cubic LiSrHfNbO6 [F-43m, No. 216] was studied in WC, where its cell volume V (Z = 4) equals 518.1 Å³. rhombohedral SrCoF6 [R-3m, No. 166] was studied in PBEsol (remark: doubtful), where its cell volume V (hexagonal axes) equals 289.1 Å³ and its number of atoms in the cell equals 24. rhombohedral Mg7ZnO8 [R-3m, No. 166] was studied in r²SCAN, where its cell volume V (hexagonal axes) equals 446.3 Å³ and its number of formula units Z equals 3. HfTe2 [P-3m1] was studied in vdW-DF, where its cell volume V equals 101.5 Å³ and its number of formula units Z equals 1. Within r²SCAN, trigonal ordered MgS0.5Te0.5 [P3m1, No. 156] is found to have a cell volume V of 111.0 Å³ and a number of atoms in the cell of 4. Within r²SCAN, CoGaSn [Pnma] is found to have a cell volume V (12 atoms) of 200.0 Å³ and a volume per atom of 16.67 Å³. Within r²SCAN, trigonal ordered Mg0.5Cd0.5BeSe2 [P3m1, No. 156] is found to have a cell volume V (8 atoms) of 177.1 Å³. Within PBEsol, Na2InSn [F-43m] is found to have a cell volume V (Z = 4) of 410.7 Å³ and a volume per atom of 25.67 Å³. cubic VB [Fm-3m, No. 225] was studied in LDA, where its cell volume V (Z = 4) equals 74.66 Å³ and its volume per atom equals 9.332 Å³. Within r²SCAN, orthorhombic NaAgO [Cmme, No. 67] is found to have a cell volume V of 183.4 Å³ and a number of formula units Z of 4. Within vdW-DF, Zr3S2Se2Te2 [P3m1] is found to have a cell volume V (9 atoms) of 263.5 Å³. monoclinic Sc6S2Se [C2/m, No. 12] was studied in r²SCAN, where its cell volume V (Z = 2) equals 361.5 Å³. tetragonal Sn2SSe [P4/mmm, No. 123] was studied in PBEsol, where its cell volume V equals 102.7 Å³, its number of formula units Z equals 1 and its volume per atom equals 25.67 Å³. Within PBEsol, cubic BiScO3 [Pm-3m, No. 221] is found to have a cell volume V of 65.34 Å³, a number of atoms in the cell of 5 and a volume per atom of 13.07 Å³. Within PBE, Ho3Pt2Al3Si [P-62m] is found to have a cell volume V (Z = 1) of 178.4 Å³. Cd12Zn4Se15S [R3m] was studied in r2SCAN+rVV10, where its cell volume V (hexagonal axes) equals 2550 Å³ and its number of formula units Z equals 3. hexagonal NaCuAl2O4 [P-6m2, No. 187] was studied in PBE, where its cell volume V (Z = 1) equals 86.75 Å³. Within r²SCAN, cubic TiBiO3 [Pm-3m, No. 221] is found to have a cell volume V of 61.08 Å³ and a number of formula units Z of 1. Within r²SCAN, Mn4Ni5 [I4/mmm] (remark: not the ground state; doubtful) is found to have a cell volume V of 186.7 Å³ and a number of atoms in the cell of 18. Within r2SCAN+rVV10, rhombohedral Pb9(ClO4)2F16 [R-3, No. 148] is found to have a cell volume V (hexagonal axes, Z = 3) of 1710 Å³. Within r²SCAN, rhombohedral LiAlSn2(BO3)4 [R-3, No. 148] is found to have a cell volume V (hexagonal axes, 60 atoms) of 554.4 Å³ and a volume per atom of 9.240 Å³. cubic Cs2CdSnI6 [Fm-3m, No. 225] was studied in HSE06, where its cell volume V (40 atoms) equals 1831 Å³ and its volume per atom equals 45.77 Å³. Zn3AsCl3 [Pm] was studied in r²SCAN, where its cell volume V equals 177.7 Å³ and its number of formula units Z equals 1. Within r2SCAN+rVV10, rhombohedral BiAuTe2 [R-3m, No. 166] is found to have a cell volume V (hexagonal axes) of 337.0 Å³, a number of formula units Z of 3 and a volume per atom of 28.08 Å³.